DFT results

Q: What does HSE06 hybrid DFT give for NaTl3F6 in No. 225?
A: The calculated E_g is 4.9 eV.

Q: What does linear response in r2SCAN give for Sc3RuSi3 in Pnma?
A: The λ_ep is 0.47.

Task: estimate the r2SCAN meta-GGA result for ScAg2 in No. 63.
Answer: spectral width of the hyperbolic regime 0.00 eV and average interband dielectric loss factor ε″ over the 800–2500 nm band 28

Task: estimate the r2SCAN meta-GGA result for YZrIrO6 in No. 13.
Answer: net magnetic moment μ 0.0 Bohr magnetons per atom

Task: estimate the HSE06 hybrid DFT result for C14H12MnN2O6 in No. 14.
Answer: calculated E_g 2.5 eV

Task: estimate the SevenNet-0 (machine-learned potential) result for VGaF3 in Pm-3m (-2% biaxial strain in the (001) plane).
Answer: E_strain 4.081 meV atom⁻¹ and average in-plane normal stress (+ tensile, − compressive) -2.251 GPa

Q: What does r2SCAN meta-GGA give for Rb3PbNp2O9 in No. 164?
A: The calculated E_g^dir is 0.64 eV and the calculated fundamental gap including spin–orbit effects is 0.50 eV.

Task: estimate the r2SCAN meta-GGA result for Sc2Co5GaSi2 in No. 127.
Answer: magnitude of the Ga quadrupole coupling constant 9.29 MHz, highest Ga NQR frequency 4.65 MHz, V_zz(Si) 0.12 ×10²¹ V/m² and η_Q(Si) 0.37